Calculated properties

Ca2RhAlO6 (C2/m) by PBEsol+DMFT → electronic heat capacity coefficient γ 39.29 mJ/(mol K²)
Al3Ni2CoRu2 (R3m), uniaxial [1-100] strain of +1% by PBEsol+DMFT → electronic heat capacity coefficient γ 91.36 mJ/(mol K²)
RhSc4Mg3 (P4/mmm) by PBEsol+DMFT → electronic heat capacity coefficient γ 16.656 mJ/(mol K²)
Co6BaAs2 (P4/mmm) by PBEsol+DMFT → electronic heat capacity coefficient γ 119.79 mJ/(mol K²)
VNi8 (I4/mmm) by PBEsol+DMFT → electronic heat capacity coefficient γ 49.491 mJ/(mol K²)
TiSnTe (P4/nmm), on the lattice of ZrSnTe by PBEsol+DMFT → electronic heat capacity coefficient γ 3.621 mJ/(mol K²)
AlCr (Fd-3m), +1.5% equibiaxial strain in (110) by PBEsol+DMFT → electronic heat capacity coefficient γ 1.106 mJ/(mol K²)
NbMo2WO8 (P2/m) by PBEsol+DMFT → electronic heat capacity coefficient γ 24.76 mJ/(mol K²)